We ran r2SCAN on the thallium lead molybdenum oxide Tl$_{2}$PbMo$_{2}$O$_{8}$ in R-3m, no. 166 (remark: has imaginary modes) and found that its electronic permittivity is 4.33, its refractive index is 2.08, its birefringence is 0.062, its reflectance below the gap is 0.123, its electronic polarisability is 28.7 Å³ per formula unit and its highest polar longitudinal frequency is 943 cm-1.

When layered LiCrO2 in R-3m is calculated with HSE06, the electronic permittivity is 4.14, the refractive index is 2.03, the birefringence is 0.326, the reflectance below the gap is 0.116 and the electronic polarisability is 4.26 Å³ per formula unit.

We ran r2SCAN+U and HSE06 on Pb$_{2}$MnV$_{2}$O$_{9}$H in P2$_{1}$/m, no. 11 (remark: has imaginary modes) and found that its electronic permittivity is 4.68, its refractive index is 2.16, its birefringence is 0.149, its reflectance below the gap is 0.135, its electronic polarisability is 25.6 Å³ per formula unit and its highest polar longitudinal frequency is 3105 cm-1.

We ran HSE06 on the barium strontium telluride Ba$_{2}$SrTe$_{3}$ in Immm, no. 71 and found that its electronic permittivity is 5.28, its refractive index is 2.30, its birefringence is 0.003, its reflectance below the gap is 0.155 and its electronic polarisability is 34.6 Å³ per formula unit.

We ran r2SCAN and HSE06 on FeSrOS in P2$_{1}$/m, no. 11 and found that its electronic permittivity is 4.69, its ionic permittivity is 12.7, its refractive index is 2.16, its birefringence is 0.027, its reflectance below the gap is 0.135 and its electronic polarisability is 9.43 Å³ per formula unit.

We ran r2SCAN on La2MgZnSe5 in Cmc21 and found that its electronic permittivity is 7.66, its ionic permittivity is 11.5, its refractive index is 2.77, its birefringence is 0.008, its reflectance below the gap is 0.220 and its electronic polarisability is 36.2 Å³ per formula unit.

When MnNiTeO$_{6}$ in P4$_{2}$nm, no. 102 is calculated with r2SCAN+U and HSE06, the electronic permittivity is 6.10, the ionic permittivity is 7.43, the refractive index is 2.47, the birefringence is 0.163, the reflectance below the gap is 0.179 and the electronic polarisability is 13.9 Å³ per formula unit.

When BaCo$_{2}$P$_{2}$O$_{8}$ in P2$_{1}$/c, no. 14 is calculated with HSE06, the electronic permittivity is 2.71, the refractive index is 1.65, the birefringence is 0.038, the reflectance below the gap is 0.060 and the electronic polarisability is 16.2 Å³ per formula unit.

We ran r2SCANh on WNdBO$_{6}$ in P2$_{1}$, no. 4 and found that its electronic permittivity is 3.67, its lowest optical vibration at Γ is 62 cm⁻¹ and its highest vibration at Γ, with the longitudinal shift is 1496 cm⁻¹.

When WMoSeS3 in P-6m2 is calculated with r2SCAN and r2SCAN+rVV10, the electronic permittivity is 11.5, the ionic permittivity is 0.12, the refractive index is 3.40, the birefringence is 1.381, the reflectance below the gap is 0.297 and the electronic polarisability is 20.8 Å³ per formula unit.

When the silver chromium fluoride Ag$_{2}$CrF$_{8}$ in P-1, no. 2 is calculated with r2SCAN+U and HSE06 (remark: has imaginary modes), the electronic permittivity is 4.12, the refractive index is 2.03, the birefringence is 0.682, the reflectance below the gap is 0.116, the electronic polarisability is 17.0 Å³ per formula unit and the highest polar longitudinal frequency is 719 cm-1.

When Sr$_{4}$GeP$_{4}$ in P4$_{2}$/nmc, no. 137 is calculated with r2SCAN and r2SCAN+rVV10, the electronic permittivity is 7.78, the ionic permittivity is 7.97, the refractive index is 2.79, the birefringence is 0.048, the reflectance below the gap is 0.223 and the electronic polarisability is 40.3 Å³ per formula unit.